Computed values

formula & symmetry & case & method & result \\
\hline
P$_{4}$Rb$_{2}$SiZn$_{3}$ & C222 & - & r2SCAN shifted to the HSE06 gap & calculated onset above band gap 0.87 eV; onset of direct absorption at 10 per μm 3.04 eV; direct absorption at 589 nm 0.64 per μm; efficiency of an ideal solar cell 0.5 μm thick by direct absorption 13.2 % \\
Cu$_{9}$La$_{2}$Mn$_{3}$P$_{7}$ & P$\bar{6}$ & (10$\bar{1}$0) face, terminated by Cu over P & r²SCAN & work function 3.11 eV \\
LaSbO4 & C2/c & - & r²SCAN & mean on site force constant (La) 203 N/m; mean on site force constant (Sb) 539 N/m; mean on site force constant (O) 199 N/m \\
Co3FeSe4S4 & C2/m & - & r2SCAN+rVV10 & formation energy -0.37 eV/atom \\
Ag$_{5}$InMg$_{4}$ & P4/mmm & - & r²SCAN & resistivity times mean free path along worst axis 14.4 ×10⁻¹⁶ Ω m² \\
NiCmO3 & Pnma & - & r2SCAN+U & states at the Fermi level 0.25 per eV per atom \\
C$_{5}$Ti$_{8}$ & R$\bar{3}$m & - & r²SCAN & formation energy -0.85 eV/atom \\
AlSb & F$\bar{4}$3m & uniaxially strained by -1% along [110] & PBEsol+D3(BJ) & energy relative to the unstrained cell 0.711 meV/atom; uniaxial stress, positive in tension -0.813 GPa \\